Q: What does r2SCAN+rVV10 give for R-3m Sb2Te3(0001) on P42/mnm GeO2(100)?
A: The work of separation is 0.25 J/m², the shortest distance across is 3.14 Å and the interface dipole is -0.83 eV.

Q: What does r2SCAN+rVV10 give for InGaN2(110) [wurtzite (10-10)] deposited on BaPdS2(010)?
A: The work of separation is 1.55 J/m², the shortest distance across is 2.61 Å and the interface dipole is 1.83 eV.

Q: What does r2SCAN+rVV10 give for P4/nmm LaOBr(001) on Fd-3m Si(100)?
A: The work of separation is 0.521 J/m², the shortest distance across is 2.57 Å and the interface dipole is -0.503 eV.

Q: What does r2SCAN+rVV10 give for TiSi(210) deposited on CaO(100) (remark: this method failed a lab check: work of separation)?
A: The work of separation is 0.998 J/m².